First-principles data

We ran DFT (PBEsol) on TaWNiAl<sub>5</sub> (space group #25) and found that its unit cell volume is 116.8 Å³ and its number of atoms in the cell is 8.
When Pb<sub>3</sub>Hg<sub>2</sub>Zn<sub>3</sub>S<sub>8</sub> (space group #156) is calculated with HSE06 hybrid DFT, the unit cell volume (16 atoms) is 424.3 Å³ and the volume per atom is 26.52 Å³.
We ran SevenNet-0 (machine-learned potential) on Pb6Sn2TeS3Se4 (space group Cm) and found that its cell volume V is 936.7 Å³ and its number of atoms in the cell is 32.
When Ba<sub>3</sub>Sr<sub>3</sub>Pb<sub>2</sub>S<sub>2</sub> (space group #115) is calculated with SevenNet-0 (machine-learned potential), the unit cell volume is 381.4 Å³ and the number of formula units Z is 1.
When In<sub>3</sub>Ga<sub>2</sub>P<sub>5</sub> (space group #166) is calculated with MACE-MPA-0 (machine-learned potential), the volume of the conventional unit cell (hexagonal axes) is 578.4 Å³ and the number of formula units Z is 3.
When Ti<sub>2</sub>Te (space group #139) is calculated with PET-OMat-S (machine-learned potential), the cell volume (6 atoms) is 110.7 Å³ and the volume per atom is 18.45 Å³.
When W<sub>2</sub>AlPt (space group #47) is calculated with r²SCAN-L, the volume of the conventional unit cell (4 atoms) is 61.76 Å³ and the volume per atom is 15.44 Å³.
When CuAu-type GaInP<sub>2</sub> is calculated with GFN1-xTB (tight binding), the cell volume V is 96.24 Å³ and the number of formula units Z is 1.
We ran DFT-LDA on Ti<sub>2</sub>CoAl<sub>2</sub> (space group #107) and found that its unit cell volume (10 atoms) is 138.4 Å³ and its volume per atom is 13.84 Å³.
When Mg6IrRh2Cu3 (space group C2/m) is calculated with PET-OMAD-S (machine-learned potential), the volume of the conventional unit cell (Z = 2) is 353.2 Å³.
We ran PET-OMat-S (machine-learned potential) on Ti<sub>4</sub>NbCo<sub>3</sub> (space group #123) and found that its conventional cell volume (Z = 1) is 114.5 Å³ and its volume per atom is 14.31 Å³.
We ran SevenNet-0 (machine-learned potential) on BaMgBi<sub>2</sub> (space group #139) and found that its volume of the unit cell is 569.7 Å³ and its number of formula units Z is 4.
We ran HSE06 hybrid DFT on Cu3O2 (space group Cmmm) and found that its unit cell volume is 160.1 Å³ and its number of atoms in the cell is 10.
When TaMoCo3Al3 (space group Pmm2) is calculated with DFT (PBEsol), the volume of the unit cell (Z = 1) is 105.9 Å³.
We ran r²SCAN+rVV10 on Ba5AuP2O (space group Cmc21) and found that its unit-cell volume (Z = 4) is 1103 Å³ and its volume per atom is 30.63 Å³.
We ran r2SCAN meta-GGA on Ba<sub>2</sub>Au<sub>4</sub>AlGaGe<sub>2</sub> (space group #21) and found that its cell volume (20 atoms) is 462.6 Å³ and its volume per atom is 23.13 Å³.